Calculated properties

hafnium molybdate (P-3m1) was studied in r2SCAN+rVV10, where its volume per atom equals 15.3 Å3/atom.
Within r2SCAN, AlCo7La12 (R-3) (remark: metallic, and in good metals electrons carry most of the heat) is found to have a bulk/shear modulus ratio of 2.51, a P-wave velocity V_P of 2.59 km s⁻¹, a transverse sound velocity of 1.32 km s⁻¹, a Debye velocity of 1.48 km s⁻¹, a characteristic Debye temperature Θ of 146 K and an amorphous limit of the lattice thermal conductivity of 0.32 W m⁻¹ K⁻¹.